Calculated properties

1. LiBa₂PuO₆ (Fm-3m, cubic): r2SCAN splitting between the top valence band and the next same-spin band 0.00 eV
2. Ba₃Fe₂RhO₉ (P-3m1, trigonal): r²SCAN+U splitting between the top valence band and the next same-spin band 0.00 eV